First-principles data

* CoZn7 in Fm-3m: r2SCAN with spin–orbit coupling m_L(Co) with spins along the a direction 0.075 μB
* rhombohedral Co₃Sb₄O₆F₆ in R3: r2SCAN+U energy offset ΔE to the next same-spin valence band 0.00 eV
* KHSi2O5 in Pnma: r2SCAN shifted to the HSE06 gap lowest photon energy with direct absorption coefficient α_dir ≥ 1 μm⁻¹ 7.31 eV, theoretical energy difference ΔE (absorption onset minus band gap) 0.36 eV, lowest photon energy with direct absorption coefficient α_dir ≥ 10 μm⁻¹ 8.73 eV, α_dir(589 nm) 0.00 per μm, η_max of an ideal 0.5 μm thick solar cell (direct transitions only) 0.0 %
* tetragonal La₄Rh₂Au in I4̄2d: r²SCAN enthalpy of formation -0.75 eV atom⁻¹